First-principles data

r2SCAN meta-GGA run on Pt3Ge4 [C2/m] finished: volume = 17.6 Å³ per atom
r²SCAN+rVV10 with HSE06 band edges run on trigonal Sb2Te(0001)/monoclinic PbTi3O7(001) interface (remark: this method failed a lab check: a barrier's change between two metals on one substrate) finished: electron barrier = 0.807 eV, hole barrier = 2.48 eV